{"compound": "CuZn(110) coating on ditungsten carbide (101)", "method": "r2SCAN+rVV10", "W_sep [J/m2]": 3.17, "work of adhesion (capped at twice the metal surface energy) [J/m2]": 3.17, "contact angle (CA) [°]": 16.0, "interfacial separation [Å]": 1.86}
{"compound": "monoclinic scandium tantalate (010) deposited on cubic potassium chloride (100)", "method": "r2SCAN+rVV10", "W_sep [J/m2]": 0.38, "minimum distance across the interface d_min [Å]": 2.64, "interface dipole Δ [eV]": 0.78}
{"compound": "zinc-blende aluminum antimonide (111)B deposited on cubic indium arsenide (111)A, coincidence cell 4", "method": "r2SCAN+rVV10", "W_sep [J/m2]": 2.07, "closest atomic contact across the interface [Å]": 2.51, "interface dipole Δ [eV]": 0.47}
{"compound": "I-42d CuBS2(101) on Pnma GeSe(100)", "method": "r2SCAN+rVV10", "W_sep [J/m2]": 0.72, "minimum distance across the interface d_min [Å]": 2.40, "interface dipole Δ [eV]": 0.27}
{"compound": "trigonal tellurium(10-10) deposited on cubic cadmium selenide (110)", "method": "r2SCAN+rVV10", "W_sep [J/m2]": 0.43, "minimum distance across the interface d_min [Å]": 3.18, "interface dipole Δ [eV]": -0.65}
{"compound": "cubic potassium bromide (110) deposited on cubic iridium triphosphide (110)", "method": "r2SCAN+rVV10", "W_sep [J/m2]": 0.729, "minimum distance across the interface d_min [Å]": 2.54, "interface dipole Δ [eV]": -1.62}
{"compound": "Ir(111) on Ca-ended CaSnO3(010) (orthorhombic perovskite structure)", "method": "r2SCAN+rVV10", "remark": "this method failed a lab check: a work of adhesion's change between two substrates", "W_sep [J/m2]": 1.19, "work of adhesion (capped at twice the metal surface energy) [J/m2]": 1.19, "contact angle (CA) [°]": 126}
{"compound": "Pbcn Mo2C(010) on R-3c ScBO3(10-11)", "method": "r2SCAN+rVV10", "remark": "this method failed a lab check: work of separation", "W_sep [J/m2]": 1.61}
{"compound": "trigonal Co2AlSi2(11-20) deposited on tetragonal rubidium azide (001)", "method": "r2SCAN+rVV10", "remark": "this method failed a lab check: work of separation", "W_sep [J/m2]": 0.95}
{"compound": "monoclinic bismuth oxide (11-1) deposited on rhombohedral yttrium oxyfluoride (0001)", "method": "r2SCAN+rVV10", "W_sep [J/m2]": 0.455, "minimum distance across the interface d_min [Å]": 2.56, "interface dipole Δ [eV]": -0.469}
{"compound": "I4/mmm In(110) on Pbam Y4C5(110)", "method": "r2SCAN+rVV10", "W_sep [J/m2]": 1.43, "minimum distance across the interface d_min [Å]": 2.46, "contact potential difference Φ(film) − Φ(substrate) [eV]": 0.466}
{"compound": "orthorhombic ruthenium diarsenide (101) deposited on cubic germanium(100)", "method": "r2SCAN+rVV10", "W_sep [J/m2]": 1.84, "minimum distance across the interface d_min [Å]": 2.45, "interface dipole Δ [eV]": 0.199}
{"compound": "tetragonal NaMgAs(001) deposited on tetragonal Ca2ZnN2(001)", "method": "r2SCAN+rVV10", "W_sep [J/m2]": 0.56, "minimum distance across the interface d_min [Å]": 2.37, "interface dipole Δ [eV]": 0.28}
{"compound": "cubic hafnium nitride (100) deposited on tetragonal Th2N2Te(101)", "method": "r2SCAN+rVV10", "remark": "this method failed a lab check: work of separation", "W_sep [J/m2]": 0.92}
{"compound": "cubic scandium monoselenide (100) deposited on cubic HfRu(111)", "method": "r2SCAN+rVV10", "W_sep [J/m2]": 2.85, "minimum distance across the interface d_min [Å]": 2.44, "contact potential difference Φ(film) − Φ(substrate) [eV]": -1.16}
{"compound": "hexagonal Zr5Si3(10-10) deposited on C15 ZrW2(110)", "method": "r2SCAN+rVV10", "W_sep [J/m2]": 5.84, "minimum distance across the interface d_min [Å]": 2.49, "contact potential difference Φ(film) − Φ(substrate) [eV]": 0.34}